Calculated properties

compound	space group	method	layer electron affinity [eV]	layer thickness between outermost nuclei [Å]	layer spacing in the crystal [Å]	shortest contact between layers [Å]
La2SnBr8	C2/m	r2SCAN+rVV10	3.66	4.33	6.33	3.80